Simulation summary

According to HSE06 hybrid DFT, MgNi2Cl6 in C2/m has an E_g^HSE06 of 4.47 eV.
According to DD-r²SCANH, Be(BF4)2 in P4/ncc has a lowest direct band-to-band transition energy minus band gap in DD-r2SCANH of 0.00 eV.
At the DFT (PBEsol) level, TaRuCo2 in P4/mmm shows a min. optical phonon freq. at Γ (imag. as negative) of 141.9 cm⁻¹, a ρ_ph(300 K) in the ab plane of 17.84 μΩ·cm, a phonon-induced electrical resistivity in the c direction at room temperature of 13.85 μΩ·cm, a λ_ep of 0.441 and an electronic mean free path at room temperature of 5.557 nm.
At the PBEsol+DMFT at 600 K with a fixed double counting, paramagnetic level, SmRu2Si2 in I4/mmm (remark: 4f levels left out; 4f moments left out) shows a paramagnetic DMFT band gap of 0.0 eV, a DMFT mass enhancement of 1.1, a γ per formula unit (DMFT) of 5.7 mJ/(mol K²), an instantaneous on-site magnetic moment m_inst (DMFT) of 1.43 μB and a long-time local moment from DMFT of 0.0 μB.